When CuZrF₆·4H₂O (space group P2₁/c, #14) is calculated with r2SCAN+rVV10, the energy above the convex hull is 8 meV per atom, the cohesive energy of the solid is 4.23 eV/atom and the crystal density is 2.90 g/cm3. When NaAcMo₂O₈ (space group I-4, #82) is calculated with r2SCAN, the energy above the convex hull is 0.0 meV per atom, the cohesive energy of the solid is 5.86 eV/atom, the crystal density is 5.41 g/cm3 and the SOC-corrected formation energy is -2.640 eV/atom. We ran r2SCAN on Na2Ru(NO)(NO2)4(OH)·2H2O (space group C2/m) and found that its energy above the convex hull is 85 meV per atom, its cohesive energy of the solid is 3.92 eV/atom and its crystal density is 2.37 g/cm3. We ran r2SCAN on Na₃TcN₃ (space group P2₁/c, #14) and found that its energy above the convex hull is 0.0 meV per atom, its cohesive energy of the solid is 3.80 eV/atom and its crystal density is 3.34 g/cm3. Measurements on Ca2B5O9Cl·H2O (P1) find a density of 2.71 g/cm³ (hilgardite, triclinic, single crystal). We ran r2SCAN on triclinic hilgardite (Ca₂B₅O₉Cl·H₂O) (space group P1, #1) and found that its energy above the convex hull is 0.0 meV per atom, its cohesive energy of the solid is 6.05 eV/atom and its crystal density is 2.68 g/cm3. In the lab, CaAlB3O7 (Cmme) shows a density of 3.44 g/cm³ (johachidolite). When CaAlB3O7 (space group Cmme) is calculated with r2SCAN, the energy above the convex hull is 0.0 meV per atom, the cohesive energy of the solid is 6.63 eV/atom and the crystal density is 3.45 g/cm3. When KTl₂RhBr₆ (space group P2₁/c, #14) is calculated with r2SCAN+rVV10, the energy above the convex hull is 39 meV per atom, the cohesive energy of the solid is 3.00 eV/atom, the crystal density is 5.54 g/cm3 and the SOC-corrected formation energy is -0.933 eV/atom. When Fr₂HgSe₂ (space group Pbam, #55) is calculated with r2SCAN+rVV10, the energy above the convex hull is 0.0 meV per atom, the crystal density is 6.38 g/cm3 and the SOC-corrected formation energy is -1.004 eV/atom. When Cd₂ZnSnF₈ (space group Cmmm, #65) is calculated with r2SCAN, the energy above the convex hull is 74 meV per atom, the cohesive energy of the solid is 3.58 eV/atom, the crystal density is 5.18 g/cm3 and the SOC-corrected formation energy is -2.417 eV/atom. We ran r2SCAN+U on Ba₃U₂NpO₉ (space group C2/m, #12) and found that its energy above the convex hull is 33 meV per atom and its crystal density is 8.06 g/cm3. We ran r2SCAN on YbNi₃Ga₂ (space group P6/mmm, #191) (remark: Two compounds that might be among its lowest competing phases, Yb2Ni14Ga3 (structure by analogy, space group P6_3/mmc, with 38 atoms in its primitive cell) and Yb2Ni5Ga5 (structure by analogy, space group Pm, with 36 atoms in its primitive cell), went uncalculated, so the energy above the hull may be too low) and found that its energy above the convex hull is 0.0 meV per atom. When Sr₃Ca₃SnS₈ (space group R-3m, #166) is calculated with r2SCAN+rVV10, the energy above the convex hull is 38 meV per atom, the cohesive energy of the solid is 4.77 eV/atom, the crystal density is 3.23 g/cm3 and the SOC-corrected formation energy is -2.066 eV/atom. When Rb₂LiTlBr₅ (space group Cmc2₁, #36) is calculated with r2SCAN+rVV10, the energy above the convex hull is 55 meV per atom, the cohesive energy of the solid is 2.93 eV/atom, the crystal density is 4.42 g/cm3 and the SOC-corrected formation energy is -1.463 eV/atom. We ran r2SCAN+rVV10 on KHgNbBr6 (space group P-31c) and found that its energy above the convex hull is 114 meV per atom, its cohesive energy of the solid is 2.96 eV/atom, its crystal density is 4.21 g/cm3 and its SOC-corrected formation energy is -1.024 eV/atom. When YScSe₃ (space group R3c, #161) is calculated with r2SCAN+rVV10, the energy above the convex hull is 46 meV per atom, the cohesive energy of the solid is 5.37 eV/atom and the crystal density is 4.72 g/cm3. We ran r2SCAN+rVV10 on KTl2LaBr6 (space group P21/c) and found that its energy above the convex hull is 54 meV per atom, its cohesive energy of the solid is 3.54 eV/atom, its crystal density is 4.92 g/cm3 and its SOC-corrected formation energy is -1.633 eV/atom.